DFT results

[r2SCAN] L12 Cu3Pt: volume of the unit cell (4 atoms) = 49.92 Å³
[r2SCAN] Y6O10 in C2/m, No. 12: volume of the unit cell (Z = 8) = 1715 Å³
[r2SCAN+U] Cu3Mo2O10H2 in P-1, No. 2: volume of the unit cell (17 atoms) = 207.9 Å³
[r2SCAN+U] NiHfB2O6 in R-3, No. 148: volume of the unit cell (hexagonal axes, Z = 3) = 290.1 Å³
[r2SCAN] HfVGa in I4/mmm: volume of the unit cell (Z = 4) = 204.8 Å³
[r2SCAN+U] CrGaFeO4 in Imma, No. 74: volume of the unit cell = 296.5 Å³, number of atoms in the cell = 28, volume per atom = 10.59 Å³
[PBE] NbTa2N3 in Cm, No. 8: volume of the unit cell (12 atoms) = 131.8 Å³
[Tersoff (force field)] R8 germanium: volume of the unit cell (hexagonal axes) = 502.2 Å³, number of atoms in the cell = 24
[r2SCAN] Ni2TmP2 in I4/mmm, No. 139: volume of the unit cell = 137.4 Å³, number of atoms in the cell = 10
[LDA] palladium monosilicide (PdSi) in F-43m, No. 216: volume of the unit cell = 153.2 Å³, number of atoms in the cell = 8
[r2SCAN+rVV10] Ba4N2HI in R-3m, No. 166: volume of the unit cell (hexagonal axes) = 655.9 Å³, number of atoms in the cell = 24
[r2SCAN] AgLa4N2 in Cmcm, No. 63: volume of the unit cell (28 atoms) = 676.2 Å³
[MACE-MPA-0 (machine-learned potential)] Tl2LaInO4 in P2/m: volume of the unit cell = 143.7 Å³, number of atoms in the cell = 8
[r2SCAN+rVV10] Ag2K2Rb2AsP in Pm, No. 6: volume of the unit cell = 237.5 Å³, number of formula units Z = 1
[PBEsol] SnCa2SrO in P4/mmm, No. 123: volume of the unit cell = 116.9 Å³, number of atoms in the cell = 5, volume per atom = 23.38 Å³
[r2SCAN] Fe3Ta2Ge2 in R3m, No. 160: volume of the unit cell (hexagonal axes) = 287.1 Å³, number of formula units Z = 3
[r2SCAN] Ag6La5Sr in Cmmm, No. 65: volume of the unit cell = 671.9 Å³, number of formula units Z = 2, volume per atom = 28.00 Å³
[SevenNet-l3i5 (machine-learned potential)] Gd3O in P6_322, No. 182: volume of the unit cell = 179.1 Å³, number of atoms in the cell = 8
[LAK] HfZr3Si2Ge2 in Pm: volume of the unit cell = 148.1 Å³, number of formula units Z = 1
[PBE] Zr4MoN5 in R-3m: volume of the unit cell (hexagonal axes) = 351.5 Å³, number of atoms in the cell = 30
[r2SCAN] Cu4PdTa in F-43m, No. 216: volume of the unit cell = 306.9 Å³, number of atoms in the cell = 24
[rVV10] ZnPbO2 in P2_1/m, No. 11: volume of the unit cell (8 atoms) = 137.7 Å³, volume per atom = 17.22 Å³
[PBEsol] AlKCs2Cl6 in Fm-3m, No. 225: volume of the unit cell (40 atoms) = 1175 Å³
[PET-OMat-S (machine-learned potential)] RhAu in I41/amd: volume of the unit cell = 127.9 Å³, number of formula units Z = 4
[r2SCAN] Ti6O in P-31c, No. 163: volume of the unit cell = 212.9 Å³, number of formula units Z = 2
[r2SCAN] Zr2SiGe3 in C2, No. 5: volume of the unit cell = 212.3 Å³, number of formula units Z = 2, volume per atom = 17.69 Å³
[rVV10] Ge3S5Se in Cm: volume of the unit cell = 378.2 Å³, number of formula units Z = 2, volume per atom = 21.01 Å³
[HSE06] CoVO4 in Cmmm: volume of the unit cell = 107.9 Å³, number of formula units Z = 2
[EAM (force field)] L21 AlCu2Zr: volume of the unit cell = 243.7 Å³, number of atoms in the cell = 16, volume per atom = 15.23 Å³
[r2SCAN] cesium strontium bromide (CsSrBr3) in Pnma, No. 62: volume of the unit cell = 822.4 Å³, number of atoms in the cell = 20
[SevenNet-l3i5 (machine-learned potential)] MoN in P63mc: volume of the unit cell (Z = 2) = 48.20 Å³
[r2SCAN] Au3Nb4 in P6/mmm, No. 191: volume of the unit cell = 124.9 Å³, number of formula units Z = 1